Simulation summary

ErZnAsO (space group P4/nmm) | DFT (r2SCAN) | unit cell volume 134.5 Å³ | number of formula units Z 2 | volume per atom 16.81 Å³
Al2Ru (space group P4/mmm, No. 123) | DFT (PBEsol) | unit-cell volume 49.65 Å³ | number of formula units Z 1 | volume per atom 16.55 Å³
AuCoVY (space group Amm2, No. 38) | SevenNet-0 (machine-learned potential) | unit-cell volume (8 atoms) 153.1 Å³
wurtzite mercury(II) telluride | r2SCAN+rVV10 | unit cell volume (Z = 2) 140.1 Å³ | volume per atom 35.01 Å³
rocksalt lanthanum monoantimonide (space group Fm-3m, No. 225) | MACE-MPA-0 (machine-learned potential) | conventional cell volume (Z = 4) 282.8 Å³
La3Te4Br (space group Pnma, No. 62) | r2SCAN+rVV10 | conventional cell volume 1035 Å³ | number of atoms in the cell 32
MgCdSSe (space group Pmm2, No. 25) | SG4 | unit cell volume (4 atoms) 101.0 Å³
LuSe5 (space group Cmcm, No. 63) | rev-vdW-DF2 | volume of the unit cell (Z = 4) 639.6 Å³ | volume per atom 26.65 Å³
1T-tantalum disulphide (space group P-3m1, No. 164) | HSE06+D3(BJ) | cell volume V (3 atoms) 54.04 Å³
Ga2AuBa (space group R-3m, No. 166) | PET-OMat-S (machine-learned potential) | conventional cell volume (hexagonal axes, 12 atoms) 313.7 Å³
Mg2RbCsP2 (space group P4mm, No. 99) | vdW-DF-cx | unit cell volume 166.3 Å³ | number of atoms in the cell 6
IrRb2CsO4 (space group I-4m2, No. 119) | SevenNet-0 (machine-learned potential) | conventional cell volume 357.1 Å³ | number of atoms in the cell 16
V2CP MAX phase | DFT (LDA) | cell volume V (Z = 2) 84.79 Å³
Rh4Sc (space group I4/m, No. 87) | DFT (PBEsol) | cell volume V (Z = 2) 144.0 Å³ | volume per atom 14.40 Å³
HfNi4Li (space group F-43m) | DFT (PBEsol) | unit-cell volume (24 atoms) 295.9 Å³
rocksalt cadmium(II) selenide | PET-OMAD-S (machine-learned potential) | unit cell volume 178.5 Å³ | number of atoms in the cell 8
Y4As3 (space group R-3m, No. 166) | DFT (r2SCAN) | unit cell volume (hexagonal axes, Z = 3) 564.1 Å³
InBaGeH (space group P3m1, No. 156) | HISS | volume of the unit cell (Z = 1) 94.80 Å³ | volume per atom 23.70 Å³
SnSiAs2S2 (space group P1, No. 1) | PET-OMat-S+D3(BJ) (machine-learned potential) | unit-cell volume 147.6 Å³ | number of atoms in the cell 6 | volume per atom 24.60 Å³
nickel (space group I4/mmm, No. 139) | DFT (LDA) | volume of the unit cell (2 atoms) 20.27 Å³ | volume per atom 10.13 Å³
PbCaSe2 (space group R-3m, No. 166) | r2SCAN+rVV10 | volume of the unit cell (hexagonal axes) 660.0 Å³ | number of atoms in the cell 24
Zn3MgO4 (space group I-42m, No. 121) | DFT (r2SCAN) | cell volume (16 atoms) 188.8 Å³
CSi2 (space group Cm, No. 8) | GFN1-xTB (tight binding) | cell volume V 343.7 Å³ | number of atoms in the cell 24
AlMn5 (space group Cmmm, No. 65) | DFT (r2SCAN) | cell volume V 165.6 Å³ | number of atoms in the cell 12
SnZrSe3S (space group Pmn21, No. 31) | r2SCAN+rVV10 | conventional cell volume (Z = 2) 309.2 Å³ | volume per atom 25.77 Å³
calcium hafnium sulfide (space group R-3, No. 148) | DFT (PBEsol) | volume of the unit cell (hexagonal axes) 687.3 Å³ | number of formula units Z 6
Au2KCsF8 (space group Imm2, No. 44) | HISS+SOC | conventional cell volume 442.4 Å³ | number of atoms in the cell 24
In3Ga4P6As (space group Cm) | DFT (PBEsol) | volume of the unit cell (Z = 2) 633.6 Å³ | volume per atom 22.63 Å³
Ag8ScZr (space group P4/m, No. 83) | MS0 | volume of the unit cell (10 atoms) 175.5 Å³
OsCd8Hg3Te12 (space group P1, No. 1) | r2SCAN+rVV10 | volume of the conventional unit cell 812.6 Å³ | number of atoms in the cell 24
Ga2AlP2As (space group Cm) | GFN1-xTB (tight binding) | unit cell volume 537.3 Å³ | number of formula units Z 4
Al4PtCo3 (space group Im-3m, No. 229) | EAM (force field) | unit cell volume (16 atoms) 213.1 Å³